Simulation summary

At the r2SCAN + SOC level, free holes in SrGa2O4 (P2_1/c) (remark: The holes are so heavy that they may hop rather than move in bands, which the calculation assumes) shows a thermopower at 300 K for a doping level of 1e+18 cm⁻³ of 744 μV K⁻¹, a thermopower at 300 K for a doping level of 1e+19 cm⁻³ of 545 μV K⁻¹, a thermopower at 300 K for a doping level of 1e+20 cm⁻³ of 345 μV K⁻¹ and a thermopower at 300 K for a doping level of 1e+21 cm⁻³ of 131 μV K⁻¹.

At the r2SCAN + SOC level, n-type conduction in ZnTaO3F (P-1) shows a thermopower at 300 K for a doping level of 1e+18 cm⁻³ of -645 μV K⁻¹, a thermopower at 300 K for a doping level of 1e+19 cm⁻³ of -447 μV K⁻¹, a thermopower at 300 K for a doping level of 1e+20 cm⁻³ of -253 μV K⁻¹ and a thermopower at 300 K for a doping level of 1e+21 cm⁻³ of -85 μV K⁻¹.

According to HSE06 + SOC, n-type conduction in PON (Cc) has a thermopower at 300 K for a doping level of 1e+18 cm⁻³ of -501 μV K⁻¹, a thermopower at 300 K for a doping level of 1e+19 cm⁻³ of -306 μV K⁻¹, a thermopower at 300 K for a doping level of 1e+20 cm⁻³ of -130 μV K⁻¹ and a thermopower at 300 K for a doping level of 1e+21 cm⁻³ of -37 μV K⁻¹.

According to r2SCAN + SOC, holes in Au2B2SeS3 (C2) has a thermopower at 300 K for a doping level of 1e+18 cm⁻³ of 440 μV K⁻¹, a thermopower at 300 K for a doping level of 1e+19 cm⁻³ of 249 μV K⁻¹, a thermopower at 300 K for a doping level of 1e+20 cm⁻³ of 103 μV K⁻¹ and a thermopower at 300 K for a doping level of 1e+21 cm⁻³ of 66 μV K⁻¹.

At the HSE06 + SOC level, n-type conduction in rock-salt RbCl (Fm-3m) shows a thermopower at 300 K for a doping level of 1e+18 cm⁻³ of -383 μV K⁻¹, a thermopower at 300 K for a doping level of 1e+19 cm⁻³ of -194 μV K⁻¹ and a thermopower at 300 K for a doping level of 1e+20 cm⁻³ of -59 μV K⁻¹.

At the HSE level, free holes in SmMgTl (P-62m) shows a thermopower at 300 K for a doping level of 1e+18 cm⁻³ of -13 μV K⁻¹, a thermopower at 300 K for a doping level of 1e+19 cm⁻³ of -13 μV K⁻¹, a thermopower at 300 K for a doping level of 1e+20 cm⁻³ of -13 μV K⁻¹ and a thermopower at 300 K for a doping level of 1e+21 cm⁻³ of 29 μV K⁻¹.

At the HSE06 + SOC level, n-type conduction in orthorhombic CaTiO3 shows a thermopower at 300 K for a doping level of 1e+18 cm⁻³ of -586 μV K⁻¹, a thermopower at 300 K for a doping level of 1e+19 cm⁻³ of -392 μV K⁻¹, a thermopower at 300 K for a doping level of 1e+20 cm⁻³ of -222 μV K⁻¹ and a thermopower at 300 K for a doping level of 1e+21 cm⁻³ of -95 μV K⁻¹.

At the r2SCAN + SOC level, n-type conduction in Ag2PdCl4 (Cmce) (remark: The undoped crystal's own electrons and holes change the coefficient by 10 μV/K or more up to 10¹⁹ per cm³ at 900 K, and the second set's often at heavier doping and lower temperature too. Those values, of which some even have their sign reversed, hang on the gap, and on giving electrons and holes the same relaxation time. r2SCAN usually makes a gap too narrow. HSE06 gives these bands a gap of 2.32 eV) shows a thermopower at 300 K for a doping level of 1e+18 cm⁻³ of -689 μV K⁻¹, a thermopower at 300 K for a doping level of 1e+19 cm⁻³ of -491 μV K⁻¹, a thermopower at 300 K for a doping level of 1e+20 cm⁻³ of -297 μV K⁻¹ and a thermopower at 300 K for a doping level of 1e+21 cm⁻³ of -122 μV K⁻¹.

According to r2SCAN + SOC, free holes in CdZr4(PO4)6 (R-3) has a thermopower at 300 K for a doping level of 1e+18 cm⁻³ of 627 μV K⁻¹, a thermopower at 300 K for a doping level of 1e+19 cm⁻³ of 428 μV K⁻¹, a thermopower at 300 K for a doping level of 1e+20 cm⁻³ of 231 μV K⁻¹ and a thermopower at 300 K for a doping level of 1e+21 cm⁻³ of 47 μV K⁻¹.

At the HSE06 + SOC level, free holes in Hf3SiO8 (P-43m) (remark: The holes are so heavy that they may hop rather than move in bands, which the calculation assumes) shows a thermopower at 300 K for a doping level of 1e+18 cm⁻³ of 854 μV K⁻¹, a thermopower at 300 K for a doping level of 1e+19 cm⁻³ of 655 μV K⁻¹, a thermopower at 300 K for a doping level of 1e+20 cm⁻³ of 457 μV K⁻¹ and a thermopower at 300 K for a doping level of 1e+21 cm⁻³ of 260 μV K⁻¹.

According to HSE06 + SOC, free holes in Ga4AlSb5 (R3m) has a thermopower at 300 K for a doping level of 1e+18 cm⁻³ of 395 μV K⁻¹, a thermopower at 300 K for a doping level of 1e+19 cm⁻³ of 207 μV K⁻¹ and a thermopower at 300 K for a doping level of 1e+20 cm⁻³ of 67 μV K⁻¹.

At the r2SCAN + SOC level, free holes in Ag4ZrSe4 (I-42m) shows a thermopower at 300 K for a doping level of 1e+18 cm⁻³ of 594 μV K⁻¹, a thermopower at 300 K for a doping level of 1e+19 cm⁻³ of 397 μV K⁻¹, a thermopower at 300 K for a doping level of 1e+20 cm⁻³ of 216 μV K⁻¹ and a thermopower at 300 K for a doping level of 1e+21 cm⁻³ of 85 μV K⁻¹.

According to r2SCAN + SOC, holes in Ba3SrSi2 (Pmc21) (remark: The undoped crystal's own electrons and holes change the coefficient by 10 μV/K or more up to 10¹⁹ per cm³ at 600 K and up to 10²⁰ at 900 K, and the second set's often at heavier doping and lower temperature too. Those values, of which some even have their sign reversed, hang on the gap, and on giving electrons and holes the same relaxation time. r2SCAN usually makes a gap too narrow. HSE06 gives these bands a gap of 0.60 eV) has a thermopower at 300 K for a doping level of 1e+18 cm⁻³ of 499 μV K⁻¹, a thermopower at 300 K for a doping level of 1e+19 cm⁻³ of 304 μV K⁻¹, a thermopower at 300 K for a doping level of 1e+20 cm⁻³ of 138 μV K⁻¹ and a thermopower at 300 K for a doping level of 1e+21 cm⁻³ of 60 μV K⁻¹.

At the r2SCAN + SOC level, free holes in LiCa2SiN3 (P2_1/c) shows a thermopower at 300 K for a doping level of 1e+18 cm⁻³ of 759 μV K⁻¹, a thermopower at 300 K for a doping level of 1e+19 cm⁻³ of 560 μV K⁻¹, a thermopower at 300 K for a doping level of 1e+20 cm⁻³ of 362 μV K⁻¹ and a thermopower at 300 K for a doping level of 1e+21 cm⁻³ of 166 μV K⁻¹.

At the HSE06 + SOC level, free holes in BaZnGe (P6_3/mmc) shows a thermopower at 300 K for a doping level of 1e+18 cm⁻³ of -2 μV K⁻¹, a thermopower at 300 K for a doping level of 1e+19 cm⁻³ of -2 μV K⁻¹ and a thermopower at 300 K for a doping level of 1e+21 cm⁻³ of 12 μV K⁻¹.

At the HSE06 + SOC level, n-type conduction in InAlSnF6 (Cm) shows a thermopower at 300 K for a doping level of 1e+18 cm⁻³ of -525 μV K⁻¹, a thermopower at 300 K for a doping level of 1e+19 cm⁻³ of -329 μV K⁻¹, a thermopower at 300 K for a doping level of 1e+20 cm⁻³ of -153 μV K⁻¹ and a thermopower at 300 K for a doping level of 1e+21 cm⁻³ of -67 μV K⁻¹.

At the HSE06 + SOC level, n-type conduction in C14 HfAl2 (P6_3/mmc) shows a thermopower at 300 K for a doping level of 1e+18 cm⁻³ of -9 μV K⁻¹, a thermopower at 300 K for a doping level of 1e+19 cm⁻³ of -10 μV K⁻¹ and a thermopower at 300 K for a doping level of 1e+21 cm⁻³ of -24 μV K⁻¹.

At the HSE06 + SOC level, n-type conduction in Ca3La4O9 (R3) shows a thermopower at 300 K for a doping level of 1e+18 cm⁻³ of -409 μV K⁻¹, a thermopower at 300 K for a doping level of 1e+19 cm⁻³ of -218 μV K⁻¹ and a thermopower at 300 K for a doping level of 1e+20 cm⁻³ of -71 μV K⁻¹.

According to r2SCAN + SOC, n-type conduction in La(CO3)F (P-62m) (remark: The electrons are so heavy that they may hop rather than move in bands, which the calculation assumes) has a thermopower at 300 K for a doping level of 1e+18 cm⁻³ of -765 μV K⁻¹, a thermopower at 300 K for a doping level of 1e+19 cm⁻³ of -567 μV K⁻¹, a thermopower at 300 K for a doping level of 1e+20 cm⁻³ of -370 μV K⁻¹ and a thermopower at 300 K for a doping level of 1e+21 cm⁻³ of -179 μV K⁻¹.

According to r2SCAN + SOC, n-type conduction in BaCaTa2O7 (Immm) has a thermopower at 300 K for a doping level of 1e+18 cm⁻³ of -503 μV K⁻¹, a thermopower at 300 K for a doping level of 1e+19 cm⁻³ of -306 μV K⁻¹, a thermopower at 300 K for a doping level of 1e+20 cm⁻³ of -126 μV K⁻¹ and a thermopower at 300 K for a doping level of 1e+21 cm⁻³ of -24 μV K⁻¹.

According to r2SCAN + SOC, electrons in Pb2As3O6Br (P21/m) has a thermopower at 300 K for a doping level of 1e+18 cm⁻³ of -583 μV K⁻¹, a thermopower at 300 K for a doping level of 1e+19 cm⁻³ of -386 μV K⁻¹, a thermopower at 300 K for a doping level of 1e+20 cm⁻³ of -198 μV K⁻¹ and a thermopower at 300 K for a doping level of 1e+21 cm⁻³ of -65 μV K⁻¹.

According to HSE06 + SOC, free holes in aluminate sodalite Cd4Al6O12Te (remark: The holes are so heavy that they may hop rather than move in bands, which the calculation assumes) has a thermopower at 300 K for a doping level of 1e+18 cm⁻³ of 795 μV K⁻¹, a thermopower at 300 K for a doping level of 1e+19 cm⁻³ of 597 μV K⁻¹, a thermopower at 300 K for a doping level of 1e+20 cm⁻³ of 398 μV K⁻¹ and a thermopower at 300 K for a doping level of 1e+21 cm⁻³ of 196 μV K⁻¹.

At the HSE06 + SOC level, free holes in CaZn3O4 (Amm2) shows a thermopower at 300 K for a doping level of 1e+18 cm⁻³ of 663 μV K⁻¹, a thermopower at 300 K for a doping level of 1e+19 cm⁻³ of 466 μV K⁻¹, a thermopower at 300 K for a doping level of 1e+20 cm⁻³ of 274 μV K⁻¹ and a thermopower at 300 K for a doping level of 1e+21 cm⁻³ of 118 μV K⁻¹.

At the HSE06 + SOC level, free holes in defect chalcopyrite ZnGa2S4 shows a thermopower at 300 K for a doping level of 1e+18 cm⁻³ of 619 μV K⁻¹, a thermopower at 300 K for a doping level of 1e+19 cm⁻³ of 422 μV K⁻¹, a thermopower at 300 K for a doping level of 1e+20 cm⁻³ of 236 μV K⁻¹ and a thermopower at 300 K for a doping level of 1e+21 cm⁻³ of 92 μV K⁻¹.

At the HSE06 + SOC level, n-type conduction in HfZr2Pt4Sb4 (I-42m) shows a thermopower at 300 K for a doping level of 1e+18 cm⁻³ of -362 μV K⁻¹, a thermopower at 300 K for a doping level of 1e+19 cm⁻³ of -176 μV K⁻¹, a thermopower at 300 K for a doping level of 1e+20 cm⁻³ of -64 μV K⁻¹ and a thermopower at 300 K for a doping level of 1e+21 cm⁻³ of -50 μV K⁻¹.

According to r2SCAN + SOC, free holes in CsSbClF3 (I-42m) has a thermopower at 300 K for a doping level of 1e+18 cm⁻³ of 634 μV K⁻¹, a thermopower at 300 K for a doping level of 1e+19 cm⁻³ of 435 μV K⁻¹, a thermopower at 300 K for a doping level of 1e+20 cm⁻³ of 237 μV K⁻¹ and a thermopower at 300 K for a doping level of 1e+21 cm⁻³ of 51 μV K⁻¹.

At the r2SCAN + SOC level, holes in CaZnAs (C2/m) (remark: The undoped crystal's own electrons and holes change the coefficient by 10 μV/K or more up to 10¹⁸ per cm³ at 600 K and up to 10¹⁹ at 900 K, and the second set's often at heavier doping and lower temperature too. Those values hang on the gap, and on giving electrons and holes the same relaxation time. r2SCAN usually makes a gap too narrow. HSE06 gives these bands a gap of 0.77 eV) shows a thermopower at 300 K for a doping level of 1e+18 cm⁻³ of 484 μV K⁻¹, a thermopower at 300 K for a doping level of 1e+19 cm⁻³ of 287 μV K⁻¹, a thermopower at 300 K for a doping level of 1e+20 cm⁻³ of 108 μV K⁻¹ and a thermopower at 300 K for a doping level of 1e+21 cm⁻³ of 33 μV K⁻¹.

According to r2SCAN + SOC, n-type conduction in BaGa2O4 (P6_322) has a thermopower at 300 K for a doping level of 1e+18 cm⁻³ of -371 μV K⁻¹, a thermopower at 300 K for a doping level of 1e+19 cm⁻³ of -184 μV K⁻¹ and a thermopower at 300 K for a doping level of 1e+20 cm⁻³ of -54 μV K⁻¹.

At the HSE06 + SOC level, free holes in BiTeO4 (C2) shows a thermopower at 300 K for a doping level of 1e+18 cm⁻³ of 638 μV K⁻¹, a thermopower at 300 K for a doping level of 1e+19 cm⁻³ of 440 μV K⁻¹, a thermopower at 300 K for a doping level of 1e+20 cm⁻³ of 245 μV K⁻¹ and a thermopower at 300 K for a doping level of 1e+21 cm⁻³ of 74 μV K⁻¹.

According to r2SCAN + SOC, n-type conduction in witherite (BaCO3) (Pnma) has a thermopower at 300 K for a doping level of 1e+18 cm⁻³ of -484 μV K⁻¹, a thermopower at 300 K for a doping level of 1e+19 cm⁻³ of -288 μV K⁻¹, a thermopower at 300 K for a doping level of 1e+20 cm⁻³ of -116 μV K⁻¹ and a thermopower at 300 K for a doping level of 1e+21 cm⁻³ of -30 μV K⁻¹.

At the r2SCAN + SOC level, electrons in RhSb2 (P21/c) (remark: The undoped crystal's own electrons and holes change the coefficient by 10 μV/K or more up to 10¹⁹ per cm³ at 300 K, up to 10²⁰ at 600 K and up to 10²⁰ at 900 K, and the second set's often at heavier doping and lower temperature too. Those values hang on the gap, and on giving electrons and holes the same relaxation time. HSE06 gives these bands a gap of 0.14 eV) shows a thermopower at 300 K for a doping level of 1e+18 cm⁻³ of -36 μV K⁻¹, a thermopower at 300 K for a doping level of 1e+19 cm⁻³ of -226 μV K⁻¹, a thermopower at 300 K for a doping level of 1e+20 cm⁻³ of -173 μV K⁻¹ and a thermopower at 300 K for a doping level of 1e+21 cm⁻³ of -76 μV K⁻¹.

At the r2SCAN + SOC level, n-type conduction in BiSc3(BO3)4 (R32) shows a thermopower at 300 K for a doping level of 1e+18 cm⁻³ of -648 μV K⁻¹, a thermopower at 300 K for a doping level of 1e+19 cm⁻³ of -450 μV K⁻¹, a thermopower at 300 K for a doping level of 1e+20 cm⁻³ of -260 μV K⁻¹ and a thermopower at 300 K for a doping level of 1e+21 cm⁻³ of -109 μV K⁻¹.